Calculated properties

crystal & symmetry & case & method & remark & result \\
\hline
GaLaTe2 & P2_1/m, monoclinic & - & strained cells' levels (r2SCAN, without spin-orbit coupling) & - & deformation potential constant for holes 1.5 eV \\
ZrCuTlTe2S & Cmcm, orthorhombic & - & r2SCAN+rVV10 & - & n(Tl 6s) per atom summed over filled states 1.9; band center ε_6s − E_F of occupied Tl states -5.38 eV; n(Tl 6p) per atom summed over filled states 1.1; n(Cu 3d) per atom summed over filled states 9.7; band center ε_3d − E_F of occupied Cu states -2.88 eV; n(Zr 4d) per atom summed over filled states 2.9 \\
GaPt2CoFe4 & P4/mmm, tetragonal & - & DFT (r2SCAN) & - & bulk elastic modulus 185 GPa \\
Ru2ScP2 & I4/mmm, tetragonal & - & OFR2 & - & E_form -0.95 eV per atom \\
Ga2O3(10-11) [R-3c] deposited on SrS(100) [Fm-3m] & - & - & r2SCAN+rVV10 & - & interfacial work of separation 1.32 J m-2; closest atomic contact across the interface 2.32 Å; interface dipole potential 2.14 eV \\
NiGaO3 & P-1 & - & r2SCAN+U & - & bulk elastic modulus 210 GPa \\
La2Ti2O7 (lanthanum dititanate) & Cmc2_1, orthorhombic & free carriers (electrons) & HSE06 with spin–orbit coupling & - & (S²σ/τ)_max at T = 300 K 5.9 ×10¹⁰ W/(m K² s); (S²σ/τ)_max at T = 600 K 16 ×10¹⁰ W/(m K² s); (S²σ/τ)_max at T = 900 K 24 ×10¹⁰ W/(m K² s) \\
antiperovskite SnSc3C & - & - & DFT (r2SCAN) & - & mean linear CTE at 300 K 8.4 ppm/°C; linear thermal expansivity α averaged over the range 300–1000 K 9.4 ppm/°C; mean linear CTE at 300 K (full QHA) 8.7 ppm/°C; electronic contribution to the thermal expansion coefficient 0.1 ppm/°C; mode-averaged Grüneisen parameter ⟨γ⟩ at T = 300 K 1.36; thermal pressure coefficient γ_V at 300 K 2.7 MPa/K \\
full-Heusler AlTiMn2 & - & double counting: fixed, bands: r2scan, kelvin: 600 & r2SCAN+DMFT at 600 K with a fixed double counting, paramagnetic & - & energy gap from paramagnetic DMFT 0.0 eV; largest single-axis instantaneous local moment from dynamical mean-field theory 2.43 Bohr magnetons \\
MgMnCu4Zn2 & P4/mmm & - & PBEsol+DMFT & - & largest paramagnetic-state d-shell local moment at long times 3.340 Bohr magnetons; maximum equal-time d-shell moment 3.494 Bohr magnetons \\
Mn3ScB2 & P6/mmm, hexagonal & - & DFT (r2SCAN) & - & avg. Bader charge (Sc) 1.55 e; avg. Bader charge (Mn) 0.18 e; avg. Bader charge (B) -1.04 e \\
GeSi13C2 & Cm, monoclinic & neutral interstitial oxygen atom, pure-element reservoirs, 32-atom supercell & SCAN+rVV10 & doubtful: it includes the strain energy of another functional's geometry & formation enthalpy -3.42 eV \\